Computed values

W3B2 (#65); r²SCAN; magnetic moment: 0.00 μB/formula unit
Rb2Sn2O3 (#31); r2SCAN+rVV10; total magnetic moment per formula unit: 0.00 μ_B
FeIr3 (Pm-3m); WC; total spin moment: 0.00 μB per formula unit
BaMn2Bi2O (#123); LDA; total spin moment: 0.00 μB/formula unit
MnAl2 (#123); r²SCAN (remark: other calculations of this phase find no net moment); total spin moment: 1.84 μB/formula unit
Rb2GeO2S (#15); r2SCAN+rVV10; magnetic moment: 0.00 μB/formula unit
TlNpSnCl6 (#163); r2SCAN+U; total magnetic moment per formula unit: 4.00 μB
CaFeTi2N4 (#63); r²SCAN; net magnetic moment: 0.00 μB/formula unit
Pb2ThGe2O8 (#143); r²SCAN; total magnetic moment: 0.00 μB/formula unit
Cs2MnBr4 (#62); r2SCAN+U+rVV10; magnetic moment: 0.00 μB/formula unit
SrSi6 (#63); r²SCAN; net magnetic moment: 0.00 μB/formula unit
chiolite-type K5V3F14; r2SCAN+U (remark: the magnetic order is undecided); total magnetic moment per formula unit: 0.00 μ_B
Hf5Nb2Te4 (#107); PBE; magnetic moment: 0.00 μB/formula unit
TiSb (Cmcm); r²SCAN; magnetic moment: 0.00 μB per formula unit
beta-Ca(BH4)2 (#84); r2SCAN+rVV10; magnetic moment per formula unit: 0.00 μB
K2Ca2NpO6 (#12); r²SCAN; magnetic moment: 1.00 μB per formula unit
Nd3FeO6 (#36); HSE06 (remark: 4f moments left out; the magnetic order is undecided); total magnetic moment: 5.0 μB/formula unit
Cs2HgInBi2 (#72); r2SCAN+rVV10; net magnetic moment: 0.00 μB/formula unit
Mn3Ni2AgP3 (Amm2); LDA (remark: another spin order may be lower); total magnetic moment: 6.06 μB per formula unit
ScAlO3 (#161); r2SCAN+rVV10; total moment μ_tot: 0.00 μB per formula unit
LuAg2GaAl8S16 (#119); HSE06; net moment per formula unit: 0.00 μB
Be4TeSe3 (#31); r²SCAN; total spin moment: 0.00 μB/formula unit
Re3Se4Te2 (P-3m1); r2SCAN+rVV10 (remark: another spin order may be lower); total moment μ_tot: 4.19 μB per formula unit
Ba5OS4 (#166); rev-vdW-DF2; magnetic moment: 0.00 μB per formula unit
Y4Fe3O12 (C2); r2SCAN+U; magnetic moment: 2.00 μB per formula unit
Cs3NaBe2F8 (#164); r²SCAN; total spin moment: 0.00 μB/formula unit
FePO4-II; r2SCAN+U; magnetic moment: 0.00 μB/formula unit
BaFeNiP2 (#22); MGGAC; magnetic moment: 0.00 μB per formula unit
KAgThCl6 (#147); r2SCAN+rVV10; total magnetic moment: 0.00 μB per formula unit
AuGa2 (#225); r²SCAN; net magnetic moment: 0.00 μB/formula unit
CdZn3Se4 (#215); r²SCAN; total spin moment: 0.00 μB per formula unit
Ca4TeSe3 (#160); r²SCAN; net moment: 0.00 μB/formula unit